Simulation summary

Within PBE+U, VAgCaO₄ [No. 63] is found to have a unit cell volume of 406.3 Å³ and a number of atoms in the cell of 28. Within r²SCAN+D3(BJ), SnNbS₂Se₂ [No. 164] is found to have a unit cell volume of 134.6 Å³ and a number of atoms in the cell of 6. Within DFT (r2SCAN), Si3GeO8 [Pmmm] is found to have a unit cell volume of 98.16 Å³ and a number of formula units Z of 1. CsSiF₅ [No. 44] was studied in DFT (r2SCAN), where its unit cell volume equals 309.0 Å³ and its number of formula units Z equals 2. TcAu₂Br₆ [No. 15] was studied in r²SCAN+rVV10, where its unit cell volume (36 atoms) equals 1042 Å³ and its volume per atom equals 28.94 Å³. Within DFT (r2SCAN), Ba₉As₂Se₆ [No. 12] is found to have a unit cell volume of 2591 Å³, a number of formula units Z of 4 and a volume per atom of 38.10 Å³. Within DFT-PBEsol, Co₃FeGe [No. 63] is found to have a unit cell volume (Z = 4) of 221.2 Å³. Within DFT-PBE, KBa3CuO4 [I4mm] is found to have a unit cell volume (Z = 2) of 378.5 Å³. CuAgCd [No. 74] was studied in PET-MAD-S 1.6 (machine-learned potential), where its unit cell volume equals 200.4 Å³ and its number of atoms in the cell equals 12. Mn₁₀CuN₈ [No. 12] was studied in DFT (r2SCAN), where its unit cell volume equals 393.3 Å³, its number of atoms in the cell equals 38 and its volume per atom equals 10.35 Å³. Within DFT-PBEsol, Fe₃Co [No. 123] is found to have a unit cell volume (4 atoms) of 43.98 Å³ and a volume per atom of 10.99 Å³. SnPb₃O [No. 221] was studied in MACE-MPA-0 (machine-learned potential), where its unit cell volume (5 atoms) equals 130.4 Å³.